r²SCAN+U predicts that cobaltosic oxide (Fd-3m, no. 227) has an energy separation to the next valence band of the same spin of 0.00 eV.

r²SCAN gives PuTaN3 (Pnma) an energy separation to the next valence band of the same spin of 0.07 eV.

r²SCAN predicts that AgAuHF6 (P1) has an energy separation to the next valence band of the same spin of 0.08 eV.

r²SCAN+U predicts that ZrMoO4 (C2/m) has an energy separation to the next valence band of the same spin of 0.18 eV.

r²SCAN+U predicts that Sc2AlMoO6 (R3, no. 146) has an energy separation to the next valence band of the same spin of 0.04 eV.

r²SCAN gives PbCrIO6 (P312, no. 149) an energy separation to the next valence band of the same spin of 0.04 eV.

r²SCAN predicts that Li6RuN4 (P42/nmc) has an energy separation to the next valence band of the same spin of 0.36 eV.

r²SCAN gives Cs2RuTe3O12 (R-3m) an energy separation to the next valence band of the same spin of 0.55 eV.

r²SCAN gives CaMnZnH6 (P63/mmc, no. 194) an energy separation to the next valence band of the same spin of 0.23 eV.

r²SCAN predicts that TlIrF6 (R-3m) has an energy separation to the next valence band of the same spin of 0.41 eV.

r²SCAN gives K2DyPuO6 (Fm-3m, no. 225) an energy separation to the next valence band of the same spin of 0.00 eV.

r²SCAN gives U3Pt3Sb4 (I-43d, no. 220) an energy separation to the next valence band of the same spin of 0.07 eV.

r²SCAN+U gives BaCrP2O7 (P-1, no. 2) an energy separation to the next valence band of the same spin of 0.00 eV.

r²SCAN+U gives Bi2ZnCrO6 (Cm, no. 8) an energy separation to the next valence band of the same spin of 0.39 eV.

r²SCAN gives Fr2PuF6 (P-3m1) an energy separation to the next valence band of the same spin of 0.01 eV and a splitting between the highest spin-up and highest spin-down valence states of 2.64 eV.

r²SCAN+rVV10 predicts that C10H16Br2N2Ni (P-1, no. 2) has an energy separation to the next valence band of the same spin of 0.29 eV.

r²SCAN predicts that CuOsF7 (Imma, no. 74) has an energy separation to the next valence band of the same spin of 0.00 eV.

r²SCAN+U predicts that vanadyl molybdate (Cm, no. 8) has an energy separation to the next valence band of the same spin of 1.78 eV.

r²SCAN+U predicts that Na2VOF4 (C2/c, no. 15) has an energy separation to the next valence band of the same spin of 0.00 eV and a splitting between the highest spin-up and highest spin-down valence states of 2.53 eV.

r²SCAN predicts that NaCrP2S6 (P21/c, no. 14) has an energy separation to the next valence band of the same spin of 0.00 eV.

r²SCAN gives Sr6Ir(CN2)2N3 (P21212, no. 18) an energy separation to the next valence band of the same spin of 0.00 eV.

r²SCAN+U gives Rb2UI4Br2 (C2/m, no. 12) an energy separation to the next valence band of the same spin of 0.04 eV.

r²SCAN+rVV10 gives (H3O)2UF6 (C2/m, no. 12) an energy separation to the next valence band of the same spin of 0.14 eV.

r²SCAN+rVV10 gives Cs3PuBr7 (Cm, no. 8) an energy separation to the next valence band of the same spin of 0.03 eV.